Compound & Space group & Functional & Resistivity times mean free path along worst axis [×10⁻¹⁶ Ω m²] & Spin polarisation of current [%] \\
\hline
AlRhCe & Pnma & r2SCAN & 42.7 & -32 \\